First-principles data

Cs<sub>2</sub>AgAl<sub>3</sub>F<sub>12</sub> (R-3m, no. 166) was studied in r2SCAN, where its electron band mass equals 0.66 m_e.
Within HSE06 with spin–orbit coupling, the interface of Hg<sub>0.625</sub>Zn<sub>0.1875</sub>Cd<sub>0.1875</sub>S<sub>0.125</sub>Se<sub>0.875</sub> with Hg<sub>0.125</sub>Cd<sub>0.875</sub>S<sub>0.0625</sub>Se<sub>0.875</sub>Te<sub>0.0625</sub>, (001) orientation, at the in-plane lattice constant of GaSb is found to have a CBO (Hg<sub>0.125</sub>Cd<sub>0.875</sub>S<sub>0.0625</sub>Se<sub>0.875</sub>Te<sub>0.0625</sub> relative to Hg<sub>0.625</sub>Zn<sub>0.1875</sub>Cd<sub>0.1875</sub>S<sub>0.125</sub>Se<sub>0.875</sub>) of 0.501 eV, a VBO (Hg<sub>0.625</sub>Zn<sub>0.1875</sub>Cd<sub>0.1875</sub>S<sub>0.125</sub>Se<sub>0.875</sub> relative to Hg<sub>0.125</sub>Cd<sub>0.875</sub>S<sub>0.0625</sub>Se<sub>0.875</sub>Te<sub>0.0625</sub>) of 0.161 eV, a calculated band gap of Hg<sub>0.625</sub>Zn<sub>0.1875</sub>Cd<sub>0.1875</sub>S<sub>0.125</sub>Se<sub>0.875</sub> of 0.429 eV and a calculated band gap of Hg<sub>0.125</sub>Cd<sub>0.875</sub>S<sub>0.0625</sub>Se<sub>0.875</sub>Te<sub>0.0625</sub> of 1.091 eV.
BaZrAs<sub>2</sub> (R-3m, no. 166) was studied in r²SCAN+rVV10, where its L* equals 66, its a* coordinate in CIELAB color space equals 6, its CIELAB b* (+ yellow, − blue) equals 9 and its CIELAB chroma C* equals 11.
Within PBEsol, Mg<sub>2</sub>ScAl (I4/mmm, no. 139) is found to have a volume of 20.5 A^3/atom.
Cl substituting for O in Al<sub>2</sub>Ge<sub>2</sub>O<sub>7</sub> (C2/c, no. 15) (Wyckoff position 4e (0, 0.67, 0.25), at the chemical potential limit most favorable to the defect) was studied in r²SCAN with HSE06 band edges, where its E<sub>f</sub>(q = +1, E<sub>F</sub> = E<sub>VBM</sub>) equals -1.61 eV and its E<sub>f</sub>(q = -1, E<sub>F</sub> = E<sub>VBM</sub>) equals 6.60 eV.
Ir7Ga (Fm-3m) was studied in HSE06 (remark: doubtful), where its density of states within about 0.2 eV of the Fermi energy equals 0.712 states/eV per atom.
Within r²SCAN+rVV10, TlCl2 (I41/a) is found to have a bulk modulus of 20 GPa.
La<sub>2</sub>Mn<sub>3</sub>CuGe<sub>4</sub> (P-4m2, no. 115) was studied in r2SCAN, where its EFG tensor eigenvalue V<sub>zz</sub> for La equals 1.12 ×10²¹ V/m², its asymmetry parameter η of the La EFG tensor equals 0.47, its absolute value of eQV_zz/h at the lanthanum nucleus equals 5.58 MHz, its highest pure quadrupole resonance frequency of lanthanum equals 1.17 MHz, its EFG tensor eigenvalue V<sub>zz</sub> for Cu equals 0.16 ×10²¹ V/m² and its asymmetry parameter η of the Cu EFG tensor equals 0.81.
Within HSE06, a (001) slab of SmMg2H7 (P4_12_12, No. 92) (half a layer of H termination above Mg, H, SmH3, H, Mg, 2 H, Mg, H, SmH3, H, Mg, 2 H, Mg, H, SmH3, H, Mg and 2 H, from the bulk band edges) (remark: 4f levels left out) is found to have an E<sub>vac</sub> − E<sub>CBM</sub> of 3.57 eV.
Within r2SCAN, NiCu<sub>3</sub> (R-3m, no. 166) is found to have a paramagnetic Curie temperature θ<sub>p</sub> of 83 K.
Within r2SCAN, Hf2Ga (I4/mcm) is found to have an absolute value of eQV_zz/h at the gallium nucleus of 31.2 MHz and a highest pure quadrupole resonance frequency of gallium of 15.6 MHz.
ScCo2Al10 (Cmcm) was studied in r2SCAN, where its ρλ product along the least favorable axis equals 42.0 ×10⁻¹⁶ Ω m².
CaNi<sub>2</sub>H<sub>2</sub> (I4/mmm, no. 139) (double counting: fixed, bands: pbesol, kelvin: 600) was studied in PBEsol+DMFT at 600 K with a fixed double counting, paramagnetic, where its paramagnetic DMFT band gap equals 0.0 eV, its correlation-induced mass enhancement calculated with DMFT equals 2.00, its linear specific-heat coefficient γ (DMFT, per f.u.) equals 24.7 mJ/(mol K²), its largest long-lived local moment of the paramagnet along a single axis from dynamical mean-field theory equals 0.30 Bohr magnetons and its largest equal-time local moment along one axis in DMFT equals 1.02 Bohr magnetons.
Within PBEsol, magnesium hexafluorostannate (Fm-3m, no. 225) (under an applied pressure of 4 GPa) is found to have a lowest zone-center optical phonon frequency (negative if imaginary) of -84.42 cm⁻¹, an average high-frequency dielectric constant of 1.977, a polarization-averaged long-wavelength refractive index of 1.406 and a birefringence (n<sub>e</sub> − n<sub>o</sub>) of 0.000.
Within r²SCAN+U, Fe(H<sub>2</sub>PO<sub>4</sub>)<sub>3</sub> (R-3c, no. 167) is found to have an E above hull of 22 meV/atom and a crystal density of 2.14 g/cc.
zinc aluminum selenide (I-4, no. 82) was studied in a fit to the RPA's screening (on r²SCAN's bands), where its range-separation parameter μ equals 1.20 Å⁻¹.